Computed values

HSE06 hybrid DFT gives a (101̄0)-oriented surface of Ga₃As₂Sb (No. 157) (slab thickness = 6.2 Å) a surface ionization potential of 5.60 eV.

HSE06 hybrid DFT predicts that a (0001)-oriented surface of Li₃SrMnN₃ (No. 148) (outermost layer 3 Li, subsurface 3 N, from the bulk band edges) has a surface ionization potential of 3.32 eV.

r²SCAN+U gives the (001) surface of BaMn2O3 (Immm) (ending in BaO over Mn, from the bulk band edges) a surface ionization potential of 2.38 eV.

r2SCAN meta-GGA predicts that the (20-1) surface of Rb2Sb4O11 (C2/m) has a surface ionization potential of 6.22 eV.

r2SCAN meta-GGA predicts that a (110)-oriented surface of CuAlSeS (No. 9) (outermost layer S, subsurface Al, S and Al, from the bulk band edges) has a surface ionization potential of 5.48 eV.

HSE06 hybrid DFT gives the (210) surface of PtAsP (P213) (ending in P over half a plane of Pt, As, As and As, from the bulk band edges) a surface ionization potential of 5.57 eV.

r²SCAN+U predicts that a (0001)-oriented surface of NiSnTeO₆ (No. 163) (outermost layer Sn, subsurface 3 O, from the bulk band edges) has a surface ionization potential of 6.30 eV.

HSE06 hybrid DFT gives the (10-11) surface of C40 CrSi2 (P6222) (ending in Si over CrSi, from the bulk band edges) a surface ionization potential of 4.81 eV.